Formula, Method, Remark, Vibrational contribution to the entropy at 300 K [k_B per atom], Phonon zero-point energy [meV/atom]
non-crystalline P5S27Se68, r2SCAN+rVV10, a learned potential made the glass, 4.88, 30.9
non-crystalline Se58Si42, r2SCAN+rVV10, a learned potential made the glass, 3.88, 42.6
a-B18Fe68Zr14, DFT (r2SCAN), a learned potential made the glass, 3.19, 45.8
non-crystalline Sb0.5S0.5, r2SCAN+rVV10, a learned potential made the glass, 4.71, 29.4
non-crystalline Ti0.46Nb0.32Ta0.22O2.27, r2SCAN+rVV10, a learned potential made the glass, 2.24, 73.1
amorphous Ge22In17Te61, r2SCAN+rVV10, a learned potential made the glass, 5.74, 19.3
amorphous Ta57Bi43 oxide, r2SCAN+rVV10, a learned potential made the glass, 2.86, 63.3
non-crystalline Hf0.56La0.23Al0.21O1.78, r2SCAN+rVV10, a learned potential made the glass, 2.44, 68.1
non-crystalline Si0.55Y0.36Ca0.09OxNy (N/(N+O) = 0.53), r2SCAN+rVV10, a learned potential made the glass, 1.90, 88.0
a-Ni10Ta46Ti44, DFT (r2SCAN), a learned potential made the glass; some cells are partly ordered, 4.33, 28.9
non-crystalline As25.7Ge4.3Pb11.4Se58.6, r2SCAN+rVV10, a learned potential made the glass, 5.27, 23.9
amorphous Ge27As22Se51, r2SCAN+rVV10, a learned potential made the glass, 4.73, 28.2
non-crystalline Sn0.39In0.24Ga0.21Zn0.16O1.615, r2SCAN+rVV10, a learned potential made the glass, 2.49, 65.8
non-crystalline Sb25Se37Te38, r2SCAN+rVV10, a learned potential made the glass, 5.79, 19.2
non-crystalline Ge25S57Sb18, r2SCAN+rVV10, a learned potential made the glass, 4.10, 36.4
non-crystalline Ba0.4Hf0.3Zr0.3O1.6, r2SCAN+rVV10, a learned potential made the glass, 2.93, 57.8
non-crystalline Ge18P7Te75, r2SCAN+rVV10, a learned potential made the glass, 5.70, 20.9
a-B18Fe71Mo11, DFT (r2SCAN), a learned potential made the glass, 3.10, 47.2
non-crystalline Si17Te83, r2SCAN+rVV10, a learned potential made the glass, 5.60, 23.6
amorphous Sb32Te68, r2SCAN+rVV10, a learned potential made the glass, 6.13, 16.3
amorphous Sb36Ge30Te34, r2SCAN+rVV10, a learned potential made the glass, 5.48, 21.0
amorphous C79H21 at 2.713 g/cm³, r2SCAN+rVV10, a learned potential made the glass; the glass is under strong stress, 0.433, 208
amorphous Nb35La34Zr31 oxide, r2SCAN+rVV10, a learned potential made the glass, 2.56, 64.3
non-crystalline Se0.6As0.2Sb0.2, r2SCAN+rVV10, a learned potential made the glass, 5.22, 23.8
non-crystalline As5S37Te58, r2SCAN+rVV10, a learned potential made the glass, 5.30, 25.6
amorphous Si58H42 at 1.881 g/cm³, r2SCAN+rVV10, a learned potential made the glass, 1.78, 123
non-crystalline La0.61Si0.39O1.695, r2SCAN+rVV10, a learned potential made the glass, 2.55, 72.6
non-crystalline In0.37Sn0.34Zn0.29O1.525, r2SCAN+rVV10, a learned potential made the glass, 2.61, 62.7
amorphous Si88Zr12 oxynitride with 46% N, r2SCAN+rVV10, a learned potential made the glass, 1.49, 104
amorphous GaZnSnAlOx (Ga:Zn:Sn:Al = 37:29:21:13), r2SCAN+rVV10, a learned potential made the glass, 2.37, 69.9
non-crystalline In0.42Zn0.33Sn0.25O1.46, r2SCAN+rVV10, a learned potential made the glass, 2.66, 61.5
non-crystalline Zn0.46Mg0.28Hf0.21In0.05O1.235, r2SCAN+rVV10, a learned potential made the glass, 2.55, 63.3